CrZn7 (Fm-3m) | r2SCAN meta-GGA | total magnetic moment per atom: 0.00 μB/atom
Cs2VCl5Br (I4mm) | DFT (PBEsol) | total magnetic moment per atom: 0.11 μB/atom
Cr3Si-type triniobium aluminide | revTPSS | total magnetic moment per atom: 0.00 μB/atom
HfV3O9 (Ama2) | r²SCAN+U (remark: the magnetic order is undecided) | total magnetic moment per atom: 0.08 μB/atom
MnFe11Co4Pd2Ni2 (I4mm) | DFT (PBEsol) | total magnetic moment per atom: 1.96 μB/atom
BaMg$_2$RhGa (P4/mmm) | r2SCAN meta-GGA | total magnetic moment per atom: 0.07 μB/atom
Sr$_3$LaBi$_4$Cu$_2$O$_{12}$ (P1) | r²SCAN+rVV10 | total magnetic moment per atom: 0.00 μB/atom
NiAlAm$_3$S$_7$ (P6$_3$) | r2SCAN meta-GGA | total magnetic moment per atom: 1.50 μB/atom
Cs$_2$SrIrO$_6$ (Fm$\bar{3}$m) | r2SCAN meta-GGA | total magnetic moment per atom: 0.09 μB/atom
Sc$_4$ZrIn$_2$ (P$\bar{1}$) | r2SCAN meta-GGA | total magnetic moment per atom: 0.00 μB/atom
Fe6Si6H (P21) | r2SCAN meta-GGA | total magnetic moment per atom: 0.39 μB/atom
strontium hexafluorophosphate (P$\bar{4}$m2) | r²SCAN+rVV10 | total magnetic moment per atom: 0.00 μB/atom
CrSnF$_4$ (C2/c) | r²SCAN+U | total magnetic moment per atom: 0.00 μB/atom
Sc$_4$NiRu (P4/mmm) | r2SCAN meta-GGA | total magnetic moment per atom: 0.00 μB/atom
PdMo$_{13}$S$_{26}$ (P$\bar{3}$) | HSE06+D3 | total magnetic moment per atom: 0.00 μB/atom
Cs$_2$Sc$_{12}$Ge$_3$S$_{12}$ (C2/m) | r2SCAN meta-GGA | total magnetic moment per atom: 0.00 μB/atom
HfTaMn$_4$ (P$\bar{3}$m1) | r2SCAN meta-GGA | total magnetic moment per atom: 0.00 μB/atom